Computed values

Formula & Symmetry & Theory & Magnetic polarization J [T] & Spin polarization ratio at the Fermi level [%] \\
\hline
TiFe$_4$Si$_2$ & P4$_2$/mnm & r2SCAN & 1.15 & -35 \\